First-principles data

Compound & Space group & Functional & Result \\
\hline
HfHgN2 & R-3m & SOGGA & mean atomic volume 14.6 Å³/atom \\
C15H14N4O4 & P-1 & r²SCAN+rVV10 & energy above hull (E_hull) 407 meV per atom; cohesion energy 4.88 eV atom⁻¹; mass density 1.53 g cm⁻³ \\